Simulation summary

NiSi (Pmmn) | r2SCAN | shear modulus of elasticity: 81 GPa | elastic modulus: 212 GPa; vs experiment: NiSi (Pnma): Young's modulus 132 GPa (average for polycrystalline thin film)
BaPdAl (P4/nmm, No. 129) | r²SCAN+rVV10 | shear modulus of elasticity: 11.1 GPa | elastic modulus: 27.8 GPa | Poisson's ratio ν: 0.25 | density: 5.49 g/cc | bulk modulus B: 12.8 GPa | universal anisotropy factor AU: 2.7
ordered SrIn0.5Ga0.5 (P21/m, No. 11) | r2SCAN | shear modulus of elasticity: 20.5 GPa | elastic modulus: 50.1 GPa | Poisson's ratio ν: 0.22 | density: 4.48 g/cc | bulk modulus B: 28.9 GPa | universal anisotropy factor AU: 0.89
Ba3YFe2O9 (P3m1, No. 156) | r²SCAN+U | shear modulus of elasticity: 59.4 GPa | elastic modulus: 153 GPa | Poisson's ratio ν: 0.29 | density: 5.96 g/cc | bulk modulus B: 119 GPa | universal anisotropy factor AU: 0.18
K7CuSi8 (Pa-3, No. 205) | r2SCAN | shear modulus of elasticity: 11 GPa | elastic modulus: 28 GPa
Mg2Co3P (R-3m) | r2SCAN | shear modulus of elasticity: 91.9 GPa | elastic modulus: 228 GPa | Poisson's ratio ν: 0.24 | density: 5.65 g/cc | bulk modulus B: 146 GPa | universal anisotropy factor AU: 0.20
alpha-mercurous molybdate | r²SCAN+rVV10 | shear modulus of elasticity: 19.0 GPa | elastic modulus: 52.1 GPa | Poisson's ratio ν: 0.37 | density: 8.35 g/cc | bulk modulus B: 52.7 GPa | universal anisotropy factor AU: 5.0
CuAu-I ordered In0.5Ga0.5As (P-4m2, No. 115) | r²SCAN+rVV10 | shear modulus of elasticity: 36.0 GPa | elastic modulus: 91.5 GPa | Poisson's ratio ν: 0.27 | density: 5.50 g/cc | bulk modulus B: 66.4 GPa | universal anisotropy factor AU: 0.54
SrCoZr2N4 (Cmcm, No. 63) | r2SCAN | shear modulus of elasticity: 102 GPa | elastic modulus: 256 GPa | Poisson's ratio ν: 0.25 | density: 6.16 g/cc | bulk modulus B: 171 GPa | universal anisotropy factor AU: 0.14
KMn(CO3)F (P-6c2) | r²SCAN+U | shear modulus of elasticity: 20.5 GPa | elastic modulus: 54.4 GPa | Poisson's ratio ν: 0.33 | density: 3.00 g/cc | bulk modulus B: 51.9 GPa | universal anisotropy factor AU: 0.36
YPdCuSn (F-43m, No. 216) | r2SCAN | shear modulus of elasticity: 28.1 GPa | elastic modulus: 77.5 GPa | Poisson's ratio ν: 0.38 | density: 8.40 g/cc | bulk modulus B: 108 GPa | universal anisotropy factor AU: 0.56
MgNi4Al8 (I4/mmm, No. 139) | r2SCAN | shear modulus of elasticity: 76.6 GPa | elastic modulus: 192 GPa | Poisson's ratio ν: 0.26 | density: 4.39 g/cc | bulk modulus B: 131 GPa | universal anisotropy factor AU: 0.23